| Compound | Space group | Functional | Remark | Total magnetic moment per formula unit [μB] |
|---|---|---|---|---|
| orthorhombic LaCrO3 | - | r²SCAN+U | - | 0.00 |
| Na6(BO4)(BO3) | P21 | HSE | - | 0.00 |
| Pb2InGaTe5 | Pbca | r²SCAN+rVV10 | - | 0.00 |
| Ni2Co3In3 | P-62m | r²SCAN | another spin order may be lower | 5.40 |
| KMnSbI6 | P312 | r²SCAN+U+rVV10 | - | 0.00 |
| SrMnZnF6 | P-31c | PBE+U | another spin order may be lower | 5.00 |
| KLaNiN2 | R-3m | r²SCAN | - | 0.00 |
| rock-salt NdN | - | HSE06+D3(BJ) | other calculations of this phase find no net moment | 3.00 |
| FeCoPd2Ni5 | Cm | r²SCAN | another spin order may be lower | 9.25 |
| V12MoAu3 | Pmmm | r²SCAN | - | 0.00 |
| MnIr2Co | P4/mmm | LDA | - | 1.84 |
| Sr2MnReO6 double perovskite | - | r²SCAN+U | - | 4.0 |
| KZrTe2 | R3m | r²SCAN+rVV10 | - | 0.00 |
| Ti2SnB | P63/mmc | r²SCAN | - | 0.00 |
| Ti3SnO7 | P21 | r²SCAN | - | 0.00 |
| Ti4VN4 | I4/m | r²SCAN | - | 1.37 |
| NbP | P-6m2 | r²SCAN+rVV10 | - | 0.00 |
| layered Li2MnO3 | C2/m | r²SCAN | - | 0.00 |
| LaCo2SiAs | I4mm | r²SCAN+SOC | another spin order may be lower | 1.68 |
| YCoAs | P63/mmc | GGA-PBE | - | 0.00 |
| Zr5HgSb3 | P63/mcm | r²SCAN | - | 0.00 |
| Lu3CuO6 | P-1 | r²SCAN+U+rVV10 | - | 0.00 |
| V3Se2Te4 | P-6m2 | rVV10 | another spin order may be lower | 2.97 |
| Ba2BiScO6 | Fm-3m | r²SCAN+rVV10 | - | 0.00 |
| FeCo2Ge2 | Pmma | optB86b-vdW | - | 2.38 |
| antiperovskite Sc3InN | Pm-3m | GGA-PBE | - | 0.00 |
| SrMg(CO3)2 | R32 | HSE | - | 0.00 |
| Hg2PoSe | P2/m | r²SCAN+rVV10 | - | 0.00 |
| MoF5 | C2/c | r²SCAN+U+rVV10 | - | 1.00 |
| Sr8NiMn2N8 | C2/m | r²SCAN | - | 2.00 |
| MgNi9In2 | R-3m | r²SCAN | - | 3.80 |
| FeCo2MoO6 | R3 | r²SCAN | another spin order may be lower | 4.0 |